| crystal | space group | method | B0 [GPa] |
|---|---|---|---|
| V₂RuIr | P2₁/m, monoclinic | DFT-r2SCAN | 266 |
| RbNa₃Tl | Cmmm, orthorhombic | r²SCAN+rVV10 | 8 |
| La₂InTe | Cmcm, orthorhombic | r²SCAN+rVV10 | 56 |
| LiTaN₂ | R3̄m, rhombohedral | DFT-r2SCAN | 151 |
| La₂Ni₄Al₅ | Fmmm, orthorhombic | DFT-r2SCAN | 100 |
| Ti2Ta3Nb2S2 | I4/mmm | DFT-r2SCAN | 77 |
| Cd₆Te₅Se | P31m, trigonal | DFT-PBEsol | 43 |
| Ca4As2ClBr | P2/m | SevenNet-l3i5 (machine-learned potential) | 37 |
| Y₄Cr₂NbSbO₁₄ | C2/m, monoclinic | r²SCAN+U | 188 |
| Cu₂GeSeS₂ | Imm2, orthorhombic | DFT-r2SCAN | 76 |
| Mn2NiPtSb2 | R3m | DFT-r2SCAN | 114 |
| Ba₂Fe₇O₁₈ | P1̄, triclinic | r²SCAN+U | 123 |